DFT results

Task: estimate the rev-vdW-DF2 result for palladium tin telluride (PdSnTe4) [C2/m].
Answer: formation energy -0.2 eV per atom

Q: What does r2SCAN meta-GGA give for intermetallic Ca2PtAu [P2_1/m]?
A: The formation energy is -0.9 eV per atom.

Task: estimate the r2SCAN meta-GGA result for intermetallic WNi3Cu2 [Cm].
Answer: formation energy 0.0 eV per atom

Q: What does r2SCAN meta-GGA give for Mg2NiRhP2 [Ibam]?
A: The formation energy is -0.7 eV per atom.

Task: estimate the r2SCAN meta-GGA result for intermetallic CaPtAl6 [P4/mmm].
Answer: formation energy -0.5 eV per atom

Q: What does r2SCAN meta-GGA give for promethium samarium holmium nitride (PmSmHo2N4) [P2/m]?
A: The formation energy is -1.9 eV per atom.

Q: What does r2SCAN meta-GGA give for Y2PtAu [Amm2]?
A: The formation energy is -1.2 eV per atom.

Task: estimate the r2SCAN meta-GGA result for orthorhombic CrB.
Answer: formation energy -0.4 eV per atom
As measured, it has a formation enthalpy of -75.31 kJ/mol, or -0.3903 eV/atom (298 K).